Computed values

## Sr3Al2Ge4 [C2/m]
r2SCAN + SOC results
remark: The undoped crystal's own electrons and holes change the coefficient by 10 μV/K or more up to 10¹⁹ per cm³ at 300 K, up to 10²⁰ at 600 K and up to 10²⁰ at 900 K, and the second set's often at heavier doping and lower temperature too. Those values, of which some even have their sign reversed, hang on the overlap, and on giving electrons and holes the same relaxation time. r2SCAN can close a real gap. HSE06 gives these bands no gap
intrinsic conductivity normalised by the relaxation time τ at room temperature: 4.4 ×10¹⁸ per Ω m s
intrinsic conductivity normalised by the relaxation time τ at 600 K: 6.7 ×10¹⁸ per Ω m s
intrinsic conductivity normalised by the relaxation time τ at 900 K: 10 ×10¹⁸ per Ω m s

## rhombohedral GeSb2Te4 [No. 160]
r2SCAN + SOC results
remark: The undoped crystal's own electrons and holes change the coefficient by 10 μV/K or more up to 10¹⁹ per cm³ at 300 K, up to 10²⁰ at 600 K and up to 10²⁰ at 900 K, and the second set's often at heavier doping and lower temperature too. Those values hang on the overlap, and on giving electrons and holes the same relaxation time. r2SCAN can close a real gap. HSE06 gives these bands no gap
intrinsic conductivity normalised by the relaxation time τ at room temperature: 4.7 ×10¹⁸ per Ω m s
intrinsic conductivity normalised by the relaxation time τ at 600 K: 6.0 ×10¹⁸ per Ω m s
intrinsic conductivity normalised by the relaxation time τ at 900 K: 8.1 ×10¹⁸ per Ω m s

## AgZn2GaO4 [I-42m]
r2SCAN + SOC results
remark: The undoped crystal's own electrons and holes change the coefficient by 10 μV/K or more up to 10¹⁹ per cm³ at 600 K and up to 10²⁰ at 900 K, and the second set's often at heavier doping and lower temperature too. Those values, of which some even have their sign reversed, hang on the gap, and on giving electrons and holes the same relaxation time. r2SCAN usually makes a gap too narrow. HSE06 gives these bands a gap of 1.60 eV
intrinsic conductivity normalised by the relaxation time τ at room temperature: 0.0010 ×10¹⁸ per Ω m s
intrinsic conductivity normalised by the relaxation time τ at 600 K: 0.20 ×10¹⁸ per Ω m s
intrinsic conductivity normalised by the relaxation time τ at 900 K: 1.3 ×10¹⁸ per Ω m s

## rhombohedral BiInS2 [No. 166]
r2SCAN + SOC results
remark: The undoped crystal's own electrons and holes change the coefficient by 10 μV/K or more up to 10²¹ per cm³ at 300 K, up to 10²¹ at 600 K and up to 10²¹ at 900 K, and the second set's often at heavier doping and lower temperature too. Those values, of which some even have their sign reversed, hang on the overlap, and on giving electrons and holes the same relaxation time. r2SCAN can close a real gap. HSE06 gives these bands no gap
intrinsic conductivity normalised by the relaxation time τ at room temperature: 300 ×10¹⁸ per Ω m s
intrinsic conductivity normalised by the relaxation time τ at 600 K: 300 ×10¹⁸ per Ω m s
intrinsic conductivity normalised by the relaxation time τ at 900 K: 300 ×10¹⁸ per Ω m s

## CuHg2InS4 [Pmn21]
r2SCAN + SOC results
remark: The undoped crystal's own electrons and holes change the coefficient by 10 μV/K or more up to 10¹⁹ per cm³ at 300 K, up to 10²⁰ at 600 K and up to 10²⁰ at 900 K, and the second set's often at heavier doping and lower temperature too. Those values, of which some even have their sign reversed, hang on the gap, and on giving electrons and holes the same relaxation time. r2SCAN usually makes a gap too narrow. HSE06 gives these bands a gap of 0.73 eV
relaxation-time-normalized electrical conductivity of the undoped crystal parallel to the c axis at room temperature: 0.49 ×10¹⁸ per Ω m s
relaxation-time-normalized electrical conductivity of the undoped crystal parallel to the c axis at 600 K: 1.7 ×10¹⁸ per Ω m s
relaxation-time-normalized electrical conductivity of the undoped crystal parallel to the c axis at 900 K: 3.4 ×10¹⁸ per Ω m s

## monoclinic YScO2Te [No. 11]
HSE06 + SOC results
intrinsic conductivity normalised by the relaxation time τ at 900 K: 4.9e-05 ×10¹⁸ per Ω m s

## tetragonal HoB4 [No. 127]
r2SCAN + SOC results
remark: The undoped crystal's own electrons and holes change the coefficient by 10 μV/K or more up to 10²¹ per cm³ at 300 K, up to 10²¹ at 600 K and up to 10²¹ at 900 K, and the second set's often at heavier doping and lower temperature too. Those values hang on the overlap, and on giving electrons and holes the same relaxation time. r2SCAN can close a real gap
intrinsic conductivity normalised by the relaxation time τ at room temperature: 240 ×10¹⁸ per Ω m s
intrinsic conductivity normalised by the relaxation time τ at 600 K: 240 ×10¹⁸ per Ω m s
intrinsic conductivity normalised by the relaxation time τ at 900 K: 240 ×10¹⁸ per Ω m s

## tetragonal Cu2CdGeS4 [No. 121]
HSE06 + SOC results
relaxation-time-normalized electrical conductivity of the undoped crystal parallel to the a axis at 900 K: 0.00032 ×10¹⁸ per Ω m s
relaxation-time-normalized electrical conductivity of the undoped crystal parallel to the c axis at 900 K: 0.00033 ×10¹⁸ per Ω m s

## orthorhombic Cu2SnTe3 [No. 44]
r2SCAN + SOC results
remark: The undoped crystal's own electrons and holes change the coefficient by 10 μV/K or more up to 10²⁰ per cm³ at 300 K, up to 10²⁰ at 600 K and up to 10²¹ at 900 K, and the second set's often at heavier doping and lower temperature too. Those values, of which some even have their sign reversed, hang on the overlap, and on giving electrons and holes the same relaxation time. r2SCAN can close a real gap. HSE06 gives these bands no gap
relaxation-time-normalized electrical conductivity of the undoped crystal parallel to the c axis at room temperature: 16 ×10¹⁸ per Ω m s
relaxation-time-normalized electrical conductivity of the undoped crystal parallel to the c axis at 600 K: 18 ×10¹⁸ per Ω m s
relaxation-time-normalized electrical conductivity of the undoped crystal parallel to the c axis at 900 K: 22 ×10¹⁸ per Ω m s

## 1T-PtSe2 [No. 164]
r2SCAN + SOC results
remark: The undoped crystal's own electrons and holes change the coefficient by 10 μV/K or more up to 10²⁰ per cm³ at 300 K, up to 10²⁰ at 600 K and up to 10²¹ at 900 K, and the second set's often at heavier doping and lower temperature too. Those values, of which some even have their sign reversed, hang on the overlap, and on giving electrons and holes the same relaxation time. r2SCAN can close a real gap. HSE06 gives these bands no gap
relaxation-time-normalized electrical conductivity of the undoped crystal parallel to the a axis at room temperature: 12 ×10¹⁸ per Ω m s
relaxation-time-normalized electrical conductivity of the undoped crystal parallel to the a axis at 600 K: 19 ×10¹⁸ per Ω m s
relaxation-time-normalized electrical conductivity of the undoped crystal parallel to the a axis at 900 K: 30 ×10¹⁸ per Ω m s
relaxation-time-normalized electrical conductivity of the undoped crystal parallel to the c axis at room temperature: 18 ×10¹⁸ per Ω m s
relaxation-time-normalized electrical conductivity of the undoped crystal parallel to the c axis at 600 K: 25 ×10¹⁸ per Ω m s
relaxation-time-normalized electrical conductivity of the undoped crystal parallel to the c axis at 900 K: 36 ×10¹⁸ per Ω m s

## cubic Ba2CdUO6 [No. 225]
r2SCAN + SOC results
intrinsic conductivity normalised by the relaxation time τ at 900 K: 0.00088 ×10¹⁸ per Ω m s

## monoclinic YCuMgTe3 [No. 11]
r2SCAN + SOC results
remark: The undoped crystal's own electrons and holes change the coefficient by 10 μV/K or more up to 10¹⁸ per cm³ at 600 K and up to 10¹⁹ at 900 K, and the second set's often at heavier doping and lower temperature too. Those values hang on the gap, and on giving electrons and holes the same relaxation time. r2SCAN usually makes a gap too narrow. HSE06 gives these bands a gap of 0.88 eV
intrinsic conductivity normalised by the relaxation time τ at room temperature: 6.6e-05 ×10¹⁸ per Ω m s
intrinsic conductivity normalised by the relaxation time τ at 600 K: 0.028 ×10¹⁸ per Ω m s
intrinsic conductivity normalised by the relaxation time τ at 900 K: 0.26 ×10¹⁸ per Ω m s